Simulation summary

According to r2SCAN+U+rVV10, Cr2CsCl4F3 in I41/amd has a cell volume of 818.0 Å³ and a number of atoms in the cell of 40.
At the r2SCAN+rVV10 level, Al3BiTe6 in P622 shows a cell volume (Z = 2) of 873.6 Å³.
At the DFT (r2SCAN) level, LT-zirconium molybdate shows a cell volume (Z = 2) of 398.9 Å³.
According to DFT (PBE), Sm3MnGaS7 in P63 has a cell volume (24 atoms) of 521.3 Å³.
According to r2SCAN+rVV10, AgBiTe2 in P212121 has a cell volume (16 atoms) of 496.5 Å³.
According to DFT (PBEsol), HfPb2 in Cmcm has a cell volume (12 atoms) of 293.4 Å³.
At the DFT (r2SCAN) level, IrV in P21/m shows a cell volume of 54.98 Å³ and a number of formula units Z of 2.
At the DFT (r2SCAN) level, ZnCuNaF6 in P-31c shows a cell volume of 223.2 Å³ and a number of atoms in the cell of 18.
According to hybrid DFT (HSE06), AgPbSeF in P4/nmm has a cell volume of 163.6 Å³ and a number of formula units Z of 2.
At the hybrid DFT (HSE06) level, strontium selenate (SrSeO4) in Cmcm shows a cell volume (Z = 4) of 385.0 Å³.
At the DFT-LDA level, boron nitride (BN) in F-43m shows a cell volume of 46.06 Å³, a number of atoms in the cell of 8 and a volume per atom of 5.758 Å³.
At the DFT (r2SCAN) level, LuPmO3 in Cm shows a cell volume of 425.7 Å³ and a number of atoms in the cell of 30.
At the r2SCAN+U level, Ni3TiO5 in P21/c shows a cell volume of 725.8 Å³, a number of atoms in the cell of 72 and a volume per atom of 10.08 Å³.
According to DFT (r2SCAN), ordered Ba0.5Ca0.5F2 in Cmc21 has a cell volume (24 atoms) of 422.6 Å³ and a volume per atom of 17.61 Å³.
According to DFT (PBEsol), HgCu2GeSe3Te in Cm has a cell volume of 384.3 Å³ and a number of formula units Z of 2.
At the DFT (r2SCAN) level, barium hexagallate (BaGa12O19) in P63mc shows a cell volume (Z = 2) of 672.0 Å³.